Simulation summary

## CsPuVI6 [P312]
r2SCAN+U+rVV10 results
Pu spin moment magnitude (with SOC): 4.77 Bohr magnetons
V spin moment magnitude (with SOC): 2.70 Bohr magnetons
total spin magnetic moment with spin-orbit coupling: 7.87 μB per formula unit

## Ni8Pt2Si [C2/m]
r²SCAN results
Pt spin moment magnitude (with SOC): 0.24 Bohr magnetons
total spin magnetic moment with spin-orbit coupling: 4.57 μB per formula unit

## Mg2PtGaO6 [R3]
r²SCAN results
Pt spin moment magnitude (with SOC): 0.00 Bohr magnetons
total spin magnetic moment with spin-orbit coupling: 0.00 μB per formula unit

## PuPoO₄ [I4₁/amd]
r²SCAN results
Pu spin moment magnitude (with SOC): 3.46 Bohr magnetons

## Ba₃MgIr₂O₉ [P-3m1]
r²SCAN results
Ir spin moment magnitude (with SOC): 0.71 Bohr magnetons

## Zn₂NpO₂(PO₄)₂ [C2/m]
r2SCAN+U results
Np spin moment magnitude (with SOC): 0.79 Bohr magnetons
total spin magnetic moment with spin-orbit coupling: 0.93 μB per formula unit

## CsNpSe₃ [Pm-3m]
r2SCAN+rVV10 results
Np spin moment magnitude (with SOC): 2.48 Bohr magnetons
total spin magnetic moment with spin-orbit coupling: 1.90 μB per formula unit

## Co2Rh3Pt2 [Cmmm]
r²SCAN results
Co spin moment magnitude (with SOC): 2.26 Bohr magnetons
Pt spin moment magnitude (with SOC): 0.33 Bohr magnetons

## Zr2MnIr3Si4 [P-4m2]
r²SCAN results
Mn spin moment magnitude (with SOC): 3.12 Bohr magnetons

## BaBi₂US₆ [R-3]
r2SCAN+rVV10 results
U spin moment magnitude (with SOC): 1.75 Bohr magnetons
total spin magnetic moment with spin-orbit coupling: 1.87 μB per formula unit

## Eu2YbAsCl3 [P4/mmm]
r2SCAN+rVV10 results
Eu spin moment magnitude (with SOC): 6.78 Bohr magnetons
total spin magnetic moment with spin-orbit coupling: 14.00 μB per formula unit

## Al₂AmCl₈ [P2/c]
r2SCAN+rVV10 results
Am spin moment magnitude (with SOC): 6.47 Bohr magnetons
total spin magnetic moment with spin-orbit coupling: 6.87 μB per formula unit